Simulation summary

Formula	Symmetry	System	Theory	Remark	Result
half-Heusler MnCoTe	-	under uniaxial strain of +1.5% in the [111] direction	DFT-r2SCAN	-	average volume per atom 17 A^3/atom
TiSnSi2O8	Pmmm	-	revTPSS	doubtful: the cell and its end members may not have kept one structure	mixing energy relative to TiSiO4 and SnSiO4 in the Pmmm structure 15.06 meV atom⁻¹
Cs2HgZn2Se4	C2/m	-	r²SCAN with spin–orbit coupling	-	energy separation of the spin-split valence bands 0.00 meV; α (VB spin splitting) 0.00 eV Å; conduction band spin-splitting energy 0.00 meV; linear spin-splitting coefficient of the conduction band 0.00 eV Å
Hf2Ti4In2C	Immm	-	DFT-r2SCAN	-	theoretical energy gap including spin-orbit interaction 0.00 eV
NdPdScTe3	P21/m	-	r²SCAN+rVV10	-	average volume per atom 26 A^3/atom
CoNbO4	I41md	-	DFT-r2SCAN	-	incompressibility 238 GPa
Na2SrMgBi2	P-4m2	-	DFT (LDA)	-	lowest Γ-point phonon frequency excluding acoustic modes (imaginary reported as negative) 30.30 cm⁻¹
K2SO4(001)/SnO2(101) interface, fit 2	-	-	r²SCAN+rVV10	-	interfacial work of separation 0.580 J/m²; shortest film–substrate distance 2.19 angstrom; interface dipole (ID) -2.57 eV
TlP2	P21/c	-	r²SCAN+rVV10 shifted to the HSE06 gap	-	n(589 nm) at 22° from c 4.26; refractive index along the b axis at 589 nm 4.36; principal refractive index at 589 nm (41° from a) 4.82
CaCu5-type LaCu5	P6/mmm	(10-10) facet	RPBE	-	energy of hydrogen adsorption with the revised Perdew–Burke–Ernzerhof (RPBE) functional -0.57 eV; ΔE_OH* (RPBE) -1.83 eV; relative adsorption energy Ead(H) − Ead(OH) at the RPBE level 1.25 eV
indium orthoniobate	P2/c	under uniaxial strain of -1.6% in the [100] direction	DFT-r2SCAN	-	E_strained − E_unstrained 1.544 meV atom⁻¹; σ_uniaxial (tensile > 0) -2.289 GPa
wurtzite beryllium monoxide	-	Ni–vacancy pair moving on the Be sublattice, -2 charge state, unpaired electrons: 2	DFT-HSE06	-	migration barrier within the (0 0 1) plane 1.81 eV; maximum saddle-point energy of jumps in which the solute moves 0.48 eV